{"formula": "Tc4O11F6", "sg": "P-1", "xc": "r2SCAN meta-GGA", "density [g/cm³]": 3.94, "energy above competing phases [meV/atom]": 21, "cohesive energy [eV/atom]": 4.59}
{"formula": "CuNbS3", "sg": "Pnma", "xc": "r2SCAN meta-GGA", "density [g/cm³]": 3.94, "energy above competing phases [meV/atom]": 37, "cohesive energy [eV/atom]": 4.70}
{"formula": "MoCl3", "sg": "C2/c", "xc": "r2SCAN+rVV10", "density [g/cm³]": 3.71, "energy above competing phases [meV/atom]": -89, "cohesive energy [eV/atom]": 3.75, "lab value": "MoCl3 (α, C2/m): density = 3.74 g/cm³"}
{"formula": "TlPrTe2", "sg": "R-3m", "xc": "r2SCAN+rVV10", "density [g/cm³]": 6.86, "energy above competing phases [meV/atom]": -23, "lab value": "density = 6.76 g/cm³ (α-NaFeO2 type, X-ray density)"}
{"formula": "UOsSi", "sg": "Pnma", "xc": "r2SCAN meta-GGA", "density [g/cm³]": 14.05, "energy above competing phases [meV/atom]": 52, "cohesive energy [eV/atom]": 6.61, "states at Fermi level [per eV per atom]": 0.76}
{"formula": "CsPSO6", "sg": "P2_1/m", "xc": "r2SCAN+rVV10", "density [g/cm³]": 3.77, "cohesive energy [eV/atom]": 4.64}
{"formula": "CaIn2Te4", "sg": "I-42m", "xc": "r2SCAN meta-GGA", "density [g/cm³]": 4.63, "energy above competing phases [meV/atom]": 96, "cohesive energy [eV/atom]": 3.06}
{"formula": "Y2RuGa", "sg": "P4/mmm", "xc": "r2SCAN+rVV10", "density [g/cm³]": 6.88, "energy above competing phases [meV/atom]": 9, "cohesive energy [eV/atom]": 5.13, "states at Fermi level [per eV per atom]": 0.44}
{"formula": "SrCu2O2", "sg": "I4_1/amd", "xc": "r2SCAN meta-GGA", "density [g/cm³]": 5.61, "energy above competing phases [meV/atom]": 29, "cohesive energy [eV/atom]": 4.58, "lab value": "density = 5.54 g/cm³ (single crystal, X-ray density, X-ray diffraction)"}
{"formula": "nickel diphosphide", "sg": "R-3m", "case": "no spin", "xc": "DFT (PBE)", "density [g/cm³]": 4.40, "cohesive energy [eV/atom]": 4.18, "states at Fermi level [per eV per atom]": 0.39, "lab value": "NiP2 (C2/c): density = 4.576 g/cm³ (x-ray)"}
{"formula": "FeTiO3", "sg": "P-1", "xc": "r2SCAN+U", "density [g/cm³]": 4.74, "energy above competing phases [meV/atom]": -18, "lab value": "FeTiO3 (ilmenite, R-3): density = 4.75 g/cm³ (specific gravity of mineral)"}
{"formula": "BaZn(CO3)2", "sg": "R-3m", "xc": "r2SCAN meta-GGA", "density [g/cm³]": 4.38, "energy above competing phases [meV/atom]": 30, "cohesive energy [eV/atom]": 5.56}
{"formula": "high-temperature lanthanum borate", "xc": "DFT (PBE)", "density [g/cm³]": 5.00, "energy above competing phases [meV/atom]": 8, "cohesive energy [eV/atom]": 7.05, "lab value": "density = 5.12 g/cm³ (high-temperature monoclinic, X-ray density)"}
{"formula": "LiLa2BiI6", "sg": "Cm", "xc": "r2SCAN+D4", "density [g/cm³]": 5.12}
{"formula": "ZrGeO4", "sg": "I41/amd", "xc": "DFT (PBE)", "density [g/cm³]": 5.22, "energy above competing phases [meV/atom]": 2, "cohesive energy [eV/atom]": 6.25}
{"formula": "K3SbO4", "sg": "Pmn2_1", "xc": "r2SCAN meta-GGA", "density [g/cm³]": 2.87, "energy above competing phases [meV/atom]": 31, "cohesive energy [eV/atom]": 3.77}